Computed values

PdGa4Al (space group I4/mcm) / r²SCAN / 400–700 nm absorption cross section per volume of a sphere in water in the small-particle limit: 7.0 μm²/μm³ / 700–1350 nm absorption cross section per volume of a sphere in water in the small-particle limit: 2.3 μm²/μm³
tetragonal YPd<sub>2</sub>Al<sub>2</sub> (space group I4/mmm) / r²SCAN / 400–700 nm absorption cross section per volume of a sphere in water in the small-particle limit: 33 μm²/μm³ / 700–1350 nm absorption cross section per volume of a sphere in water in the small-particle limit: 2.8 μm²/μm³
monoclinic InSn<sub>2</sub> (space group C2/m) / r²SCAN / 400–700 nm absorption cross section per volume of a sphere in water in the small-particle limit: 3.9 μm²/μm³ / 700–1350 nm absorption cross section per volume of a sphere in water in the small-particle limit: 1.3 μm²/μm³
orthorhombic Au<sub>3</sub>SnBi<sub>2</sub> (space group Cmcm) / r2SCAN+rVV10 / 400–700 nm absorption cross section per volume of a sphere in water in the small-particle limit: 15 μm²/μm³ / 700–1350 nm absorption cross section per volume of a sphere in water in the small-particle limit: 3.2 μm²/μm³